Calculated properties

hexagonal Ti₅GaSb₃ (space group P6₃/mcm, #193) was studied in r²SCAN, where its E_f equals -0.6 eV/atom.
Within r²SCAN, monoclinic Pd₄AuSb (space group C2/m, #12) is found to have a n(Sb 5p) per atom summed over filled states of 3.1 and a barycentre of the filled part of the Sb 5p band referenced to the Fermi energy of -4.84 eV.
Electrons in Ba2Ca(PO4)2 (space group C2/m) was studied in r2SCAN + SOC, where its S (900 K, doping 1e+18 cm⁻³) equals -594 μV/K, its S (900 K, doping 1e+19 cm⁻³) equals -396 μV/K, its S (900 K, doping 1e+20 cm⁻³) equals -207 μV/K and its S (900 K, doping 1e+21 cm⁻³) equals -70 μV/K.
Within HSE06 + SOC, conduction electrons in orthorhombic Ag₂SnSeS₂ (space group Cmc2₁, #36) is found to have a S (600 K, doping 1e+18 cm⁻³) of -342 μV/K, a S (600 K, doping 1e+19 cm⁻³) of -162 μV/K and a S (600 K, doping 1e+20 cm⁻³) of -53 μV/K.
Within r²SCAN, orthorhombic CaCuGa (space group Pnma, #62) is found to have a mean atomic volume of 19 Å³/atom.
Within r2SCAN+rVV10, the (11-1) facet of monoclinic Ba₃Al₂S₆ (space group C2/c, #15) (terminated by BaS over S, from the bulk band edges) is found to have a surface EA of 1.8 eV.
WTe2 on PbI2 was studied in r2SCAN+rVV10 with HSE06 band edges (remark: this method failed a lab check: barrier for holes), where its valence band discontinuity ΔEv (positive if higher in the bottom layer) equals -2.06 eV.
Within r2SCAN+U, tetragonal MgMn₅O₈ (space group I-4m2, #119) (remark: without LO-TO splitting) is found to have a maximum zone-center phonon frequency (no LO-TO splitting) of 656 cm⁻¹.
Within r²SCAN, tetragonal MoPt₆Au (space group P4/mmm, #123) is found to have an electronic DOS at the Fermi energy of 0.85 per eV per atom.
monoclinic Zr₂Ti₃Ni₂ (space group C2/m, #12) was studied in r²SCAN, where its interband ε2 averaged over 800–2500 nm equals 46.
Within r²SCAN, monoclinic MgHfZr₂N₄ (space group P2/m, #10) is found to have a C_abs/V of a small sphere in water (400–700 nm) of 34 μm²/μm³ and a C_abs/V of a small sphere in water (700–1350 nm) of 10 μm²/μm³.
Within LDA, trigonal NbBrCl (space group P3m1, #156) (in the VBrCl lattice) (remark: doubtful: a missing or small moment may come from starting with too little spin, or none) is found to have a DOS within ~0.2 eV of EF of 0.777 states/eV per atom and an average Fermi velocity of 4.126 10⁵ m/s.
Within r²SCAN, orthorhombic Ta₃Re (space group Immm, #71) is found to have a density of 17.79 g/cc, a decomposition energy (negative if stable) of 16 meV per atom, an energy of cohesion of 8.15 eV/atom and a total density of states (TDOS) at EF of 0.65 per eV per atom.
Within r2SCAN+rVV10, SnO₂-ZnO glass (molar ratio 79:21) (remark: a learned potential made the glass; this method failed its lab check; its conductivities tend to be low) is found to have a kAF (T = 600 K) of 0.908 W m-1 K-1.
Within rev-vdW-DF2, In3SbTe2 (space group Immm) is found to have a DOS within ~0.2 eV of EF of 0.313 states/eV per atom.
Within r²SCAN, perovskite strontium cerium oxide (calculated at 300 K) is found to have a frequency ω at which the normalized cumulative κL of 100 nm grains reaches 50% of 57 cm⁻¹ and a frequency ω at which the normalized cumulative κL of 100 nm grains reaches 90% of 252 cm⁻¹.
CuSe₂(101) grown on tetragonal BaTiO₃(100) was studied in r2SCAN+rVV10, where its d_min (film–substrate) equals 2.73 angstrom and its interface dipole potential equals -0.21 eV.
Within r2SCAN+rVV10, La3MnS6 (space group Cmc21) (at 300 K) is found to have a median phonon mean free path for heat conduction of 39 nm, a median speed of heat-carrying phonons of 2.1 km/s and a median relaxation time of heat-carrying phonons of 13 ps.
Within r²SCAN, tetragonal PaTa (space group P4/nmm, #129) is found to have a net magnetic moment μ of 0.0 Bohr magnetons per atom.
HgAs (space group P-3m1) was studied in r2SCAN+rVV10, where its net magnetic moment μ equals 0.0 Bohr magnetons per atom.
A Ga antisite on the Pr site in cuspidine-type Pr₄Ga₂O₉ (Wyckoff position 4e at (0.17, 0.62, 0.57)) was studied in r2SCAN with HSE06 band edges, where its zero-phonon line for electron capture in charge state +2 equals 3.86 eV and its classical electron capture barrier for charge state +2 equals 0.01 eV.
Within r²SCAN, rhombohedral Li₈SbS₆ (space group R-3, #148) is found to have a ⟨q_Bader⟩(Li) of 0.89 e, a ⟨q_Bader⟩(Sb) of 1.51 e and a ⟨q_Bader⟩(S) of -1.43 e.
monoclinic rubidium tetraiodozincate (space group P2₁/m, #11) was studied in r2SCAN+rVV10, where its mean atomic volume equals 42 Å³/atom.
Within r²SCAN, hexagonal EuHgPb (space group P6₃mc, #186) is found to have a n(Eu 5d) per atom summed over filled states of 1.7, a barycentre of the filled part of the Eu 5d band referenced to the Fermi energy of -3.20 eV, a n(Eu 4f) per atom summed over filled states of 6.9, a barycentre of the filled part of the Eu 4f band referenced to the Fermi energy of -0.51 eV, a n(Hg 5d) per atom summed over filled states of 9.9 and a barycentre of the filled part of the Hg 5d band referenced to the Fermi energy of -7.93 eV.
Within r²SCAN, monoclinic Ag₅Zn₆Al (space group C2/m, #12) is found to have an intraband plasma frequency of 7.56 eV, a vF,rms of 11.7 ×10⁵ m/s, a λ × ρ0 of 10.5 ×10⁻¹⁶ Ω m², a minimum plasma energy ħω_p of 7.46 eV, a largest principal value of ωp of 7.62 eV and a ρλ along the most favorable axis of 10.2 ×10⁻¹⁶ Ω m².
Within r²SCAN, rhombohedral La₈Co₃ (space group R-3, #148) is found to have a spontaneous magnetization of 0.024 T and a spin polarization at the Fermi level of 1 %.
orthorhombic LaTa₃O₉ (space group Pnma, #62) was studied in r²SCAN, where its average electron effective mass equals 1.30 m_0.
tetragonal Sr₂CuIn₈ (space group P4/mmm, #123) was studied in r²SCAN, where its lightness (L*) equals 91, its CIELAB a* equals 0.00, its b* equals 2 and its C* equals 2.
orthorhombic C₅H₆OS₂ (space group Pna2₁, #33) was studied in r2SCAN+rVV10 shifted to the HSE06 gap, where its real part of the refractive index for E ∥ a at 589 nm equals 2.18, its refractive index nb at 589 nm equals 1.78 and its refractive index along the c axis at 589 nm equals 2.00.
Conduction electrons in monoclinic BaIn₂(P₂O₇)₂ (space group C2/c, #15) was studied in r2SCAN + SOC, where its S (300 K, doping 1e+18 cm⁻³) equals -406 μV/K, its S (300 K, doping 1e+19 cm⁻³) equals -215 μV/K and its S (300 K, doping 1e+20 cm⁻³) equals -69 μV/K.
Within HSE, tetragonal KAlTe₂ (space group I-42d, #122) is found to have a calculated min. direct gap of 2.968 eV.
Within r2SCAN+DMFT at 600 K with a fixed double counting, paramagnetic, tetragonal MoRu₄Ga₃ (space group I4/mmm, #139) is found to have a paramagnetic DMFT band gap of 0.0 eV, a m*/m_DFT from DMFT of 1.13, an electronic specific heat coefficient γ per formula unit from dynamical mean-field theory of 5.2 mJ/(mol K²), an instantaneous local moment (DFT+DMFT) of 1.654 μB and a DMFT persistent local moment of 0.04 μB.